Computed values

Crystal & Space group & System & Functional & Calculated band gap [eV] & experimental value \\
\hline
MoMgF$_6$ & R-3 & - & HSE06 hybrid DFT & 2.31 & - \\
C$_8$H$_{18}$N$_2$Se$_4$ & C2/m & in the unit cell of C$_8$H$_{18}$N$_2$S$_4$ & HSE06+D3 & 2.23 & - \\
LiAmSiO4 & P21/c & - & r2SCAN meta-GGA & 0.80 & - \\
La6Ge2SeS3 & C2/m & - & HSE06 hybrid DFT & 0.00 & - \\
CaHfF6 & Fm-3m & - & HSE06 hybrid DFT & 9.53 & - \\
Ta5MoSi2 & P-4m2 & - & PBEsol+DMFT & 0.00 & - \\
TiMnCsBr$_6$ & C2 & - & HSE06 hybrid DFT & 2.61 & - \\
NiCo2S4 & Fd-3m & - & HSE06 hybrid DFT & 0.00 & band gap 0 eV (spinel, metallic, no gap) \\